Compound; Symmetry; Method; Remark; Result
B2 TiRu; Pm-3m; DFT (r2SCAN); without LO-TO splitting; highest optical phonon frequency at Γ 228 cm⁻¹
ZnIn6Bi; C2/m; DFT (r2SCAN); -; resistivity–mean free path product along the worst axis 12.4 ×10⁻¹⁶ Ω m²
C4H4Br2CuN8O6; P2_1/c; r2SCAN+rVV10; -; "pressure derivative of the band gap 19.5 meV/GPa; calculated band-gap deformation potential dE_g/d ln V -0.49 eV; calculated rate of change of the minimum vertical gap with the natural logarithm of volume -0.40 eV; bulk modulus (K) 25.2 GPa"
Al1 Cd1 In1 Se4; I-4; r2SCANh; without LO-TO splitting; highest optical phonon frequency at Γ 369 cm⁻¹